Calculated properties

Within r2SCAN+rVV10, AuCl2 in P-1 is found to have a cell volume V (12 atoms) of 296.4 Å³ and a volume per atom of 24.70 Å³.